formula, symmetry, functional, result
orthorhombic Pd8In2Ge (palladium indium germanide), Immm, DFT-r2SCAN, absolute value of the nuclear quadrupole coupling constant of germanium 44.6 MHz; highest pure quadrupole resonance frequency of germanium 7.28 MHz
monoclinic CsLiTlBr3 (cesium lithium thallium bromide), P2_1/m, r2SCAN+rVV10, absolute value of the nuclear quadrupole coupling constant of lithium 0.056 MHz; highest pure quadrupole resonance frequency of lithium 0.032 MHz; main component V_zz of the EFG tensor at Tl -3.33 ×10²¹ V/m²; η_Q(Tl) 0.41
trigonal CsMgRuCl6 (cesium magnesium ruthenium chloride), P312, r2SCAN+rVV10, absolute value of the nuclear quadrupole coupling constant of magnesium 1.13 MHz; highest pure quadrupole resonance frequency of magnesium 0.324 MHz; main component V_zz of the EFG tensor at Ru 16.6 ×10²¹ V/m²; η_Q(Ru) 0.81; absolute value of the nuclear quadrupole coupling constant of ruthenium 185 MHz; highest pure quadrupole resonance frequency of ruthenium 50.4 MHz
hexagonal intermetallic Zr6TiGa2, P-62m, DFT-r2SCAN, absolute value of the nuclear quadrupole coupling constant of gallium 7.24 MHz; highest pure quadrupole resonance frequency of gallium 3.62 MHz
monoclinic intermetallic Sr2Pt2Bi, C2/c, r2SCAN+rVV10, absolute value of the nuclear quadrupole coupling constant of bismuth 343 MHz; highest pure quadrupole resonance frequency of bismuth 56.4 MHz
monoclinic Ca2LaRuC4 (calcium lanthanum ruthenium carbide), C2/m, DFT-r2SCAN, absolute value of the nuclear quadrupole coupling constant of lanthanum 126 MHz; highest pure quadrupole resonance frequency of lanthanum 26.0 MHz; main component V_zz of the EFG tensor at Ru -22.8 ×10²¹ V/m²; η_Q(Ru) 0.11; absolute value of the nuclear quadrupole coupling constant of ruthenium 254 MHz; highest pure quadrupole resonance frequency of ruthenium 76.0 MHz
SrGeAs2, I-42d, r2SCAN+rVV10, absolute value of the nuclear quadrupole coupling constant of germanium 28.0 MHz; highest pure quadrupole resonance frequency of germanium 4.67 MHz; main component V_zz of the EFG tensor at As 17.2 ×10²¹ V/m²; η_Q(As) 0.97; absolute value of the nuclear quadrupole coupling constant of arsenic 129 MHz; highest pure quadrupole resonance frequency of arsenic 74.0 MHz
tetragonal BaMn2(PO4)2, I4_1/acd, r2SCAN+U, absolute value of the nuclear quadrupole coupling constant of manganese 20.6 MHz; highest pure quadrupole resonance frequency of manganese 6.14 MHz; main component V_zz of the EFG tensor at P 0.59 ×10²¹ V/m²; η_Q(P) 0.41
orthorhombic MgCl2·4H2O, Pbcn, r2SCAN+rVV10, absolute value of the nuclear quadrupole coupling constant of chlorine 4.34 MHz; highest pure quadrupole resonance frequency of chlorine 2.34 MHz
orthorhombic intermetallic SrPdAl3, Cmcm, DFT-r2SCAN, absolute value of the nuclear quadrupole coupling constant of palladium 54.9 MHz; highest pure quadrupole resonance frequency of palladium 16.2 MHz
triclinic C22H16Cl2CuN8O8, P-1, r2SCAN+rVV10, absolute value of the nuclear quadrupole coupling constant of chlorine 1.78 MHz; highest pure quadrupole resonance frequency of chlorine 0.935 MHz
tetragonal intermetallic TaNi2Ru, P4/mmm, DFT-r2SCAN, absolute value of the nuclear quadrupole coupling constant of nickel 9.63 MHz; highest pure quadrupole resonance frequency of nickel 4.82 MHz; main component V_zz of the EFG tensor at Ru -6.99 ×10²¹ V/m²; η_Q(Ru) 0.00; absolute value of the nuclear quadrupole coupling constant of ruthenium 77.8 MHz; highest pure quadrupole resonance frequency of ruthenium 23.3 MHz
hexagonal intermetallic Mg3IrPd2Ga3, P-62m, DFT-r2SCAN, absolute value of the nuclear quadrupole coupling constant of gallium 30.0 MHz; highest pure quadrupole resonance frequency of gallium 15.2 MHz
orthorhombic NaLiZnF4 (sodium lithium zinc fluoride), Cmcm, DFT-r2SCAN, absolute value of the nuclear quadrupole coupling constant of lithium 0.082 MHz; highest pure quadrupole resonance frequency of lithium 0.044 MHz; main component V_zz of the EFG tensor at Zn 4.96 ×10²¹ V/m²; η_Q(Zn) 0.36; absolute value of the nuclear quadrupole coupling constant of zinc 14.6 MHz; highest pure quadrupole resonance frequency of zinc 4.28 MHz
orthorhombic intermetallic ScCoGa4, Cmcm, DFT-r2SCAN, absolute value of the nuclear quadrupole coupling constant of cobalt 27.9 MHz; highest pure quadrupole resonance frequency of cobalt 5.89 MHz
tetragonal TiTaC2 (titanium tantalum carbide), P4/mmm, DFT-r2SCAN, absolute value of the nuclear quadrupole coupling constant of tantalum 249 MHz; highest pure quadrupole resonance frequency of tantalum 53.4 MHz
TaMnNi, Imma, DFT-r2SCAN, absolute value of the nuclear quadrupole coupling constant of manganese 13.7 MHz; highest pure quadrupole resonance frequency of manganese 3.83 MHz; main component V_zz of the EFG tensor at Ni 1.90 ×10²¹ V/m²; η_Q(Ni) 0.98; absolute value of the nuclear quadrupole coupling constant of nickel 7.44 MHz; highest pure quadrupole resonance frequency of nickel 4.27 MHz
rhombohedral HfTi2C (hafnium titanium carbide), R-3m, DFT-r2SCAN, absolute value of the nuclear quadrupole coupling constant of titanium 1.41 MHz; highest pure quadrupole resonance frequency of titanium 0.303 MHz; main component V_zz of the EFG tensor at C 0.19 ×10²¹ V/m²; η_Q(C) 0.00
rhombohedral intermetallic Sr2NiRh3, R-3m, DFT-r2SCAN, absolute value of the nuclear quadrupole coupling constant of nickel 6.11 MHz; highest pure quadrupole resonance frequency of nickel 3.06 MHz; main component V_zz of the EFG tensor at Rh -4.08 ×10²¹ V/m²; η_Q(Rh) 0.43
rhombohedral CsLaZn2Cl8 (cesium lanthanum zinc chloride), R-3, r2SCAN+rVV10, absolute value of the nuclear quadrupole coupling constant of lanthanum 5.80 MHz; highest pure quadrupole resonance frequency of lanthanum 1.24 MHz; main component V_zz of the EFG tensor at Zn -4.89 ×10²¹ V/m²; η_Q(Zn) 0.00; absolute value of the nuclear quadrupole coupling constant of zinc 14.4 MHz; highest pure quadrupole resonance frequency of zinc 4.33 MHz
tetragonal Mg30NiVO32 (magnesium nickel vanadium oxide), P4/mmm, r2SCAN+U, absolute value of the nuclear quadrupole coupling constant of vanadium 0.399 MHz; highest pure quadrupole resonance frequency of vanadium 0.085 MHz
tetragonal intermetallic V3CrMn2, P4/mmm, DFT-r2SCAN, absolute value of the nuclear quadrupole coupling constant of manganese 8.05 MHz; highest pure quadrupole resonance frequency of manganese 2.41 MHz
monoclinic Ru(HF2)F3, C2/c, r2SCAN+rVV10, absolute value of the nuclear quadrupole coupling constant of hydrogen 0.060 MHz; highest pure quadrupole resonance frequency of hydrogen 0.050 MHz
perovskite InCrO3, -, r2SCAN+U, absolute value of the nuclear quadrupole coupling constant of chromium 8.46 MHz; highest pure quadrupole resonance frequency of chromium 4.27 MHz